Simulation summary

| Compound | Symmetry | Functional | Result |
|---|---|---|---|
| triclinic PbRbO2 | P-1 | r2SCAN | average net Bader charge per Rb atom 0.84 e; average net Bader charge per Pb atom 1.57 e; average net Bader charge per O atom -1.20 e |
| tetragonal AuNbTi2 | P4/mmm | r2SCAN | average net Bader charge per Ti atom 1.12 e; average net Bader charge per Nb atom -0.31 e; average net Bader charge per Au atom -1.92 e |
| monoclinic PdLuNaO3 | C2/m | r2SCAN | average net Bader charge per Na atom 0.88 e; average net Bader charge per Lu atom 2.19 e; average net Bader charge per Pd atom 0.76 e; average net Bader charge per O atom -1.27 e |
| BaRh4S8 | C2/m | r2SCAN | average net Bader charge per Ba atom 1.48 e; average net Bader charge per Rh atom 0.61 e; average net Bader charge per S atom -0.49 e |
| triclinic RhPd2Se4 | P-1 | r2SCAN | average net Bader charge per Pd atom 0.23 e; average net Bader charge per Rh atom 0.30 e; average net Bader charge per Se atom -0.19 e |
| TlCoScF6 | C2/m | r2SCAN+U | average net Bader charge per Tl atom 0.90 e; average net Bader charge per Co atom 1.56 e; average net Bader charge per Sc atom 2.25 e; average net Bader charge per F atom -0.79 e |
| cubic ZnRuMnV | F-43m | r2SCAN | average net Bader charge per V atom 0.91 e; average net Bader charge per Mn atom 0.22 e; average net Bader charge per Ru atom -1.09 e; average net Bader charge per Zn atom -0.04 e |
| monoclinic Pd3Ni8Fe | Pm | r2SCAN | average net Bader charge per Fe atom 0.59 e; average net Bader charge per Ni atom 0.04 e; average net Bader charge per Pd atom -0.31 e |
| monoclinic PtLa3Si3 | C2/m | r2SCAN | average net Bader charge per La atom 1.38 e; average net Bader charge per Pt atom -1.58 e; average net Bader charge per Si atom -0.85 e |
| Na2TbTmSe4 | P2/m | r2SCAN+rVV10 | average net Bader charge per Na atom 0.86 e; average net Bader charge per Tb atom 1.88 e; average net Bader charge per Tm atom 1.91 e; average net Bader charge per Se atom -1.38 e |
| K2Li2GeO4 | P-1 | r2SCAN | average net Bader charge per K atom 0.84 e; average net Bader charge per Li atom 0.88 e; average net Bader charge per Ge atom 2.35 e; average net Bader charge per O atom -1.45 e |
| orthorhombic RuTbB2 | Pnma | r2SCAN | average net Bader charge per Tb atom 1.54 e; average net Bader charge per Ru atom -0.37 e; average net Bader charge per B atom -0.59 e |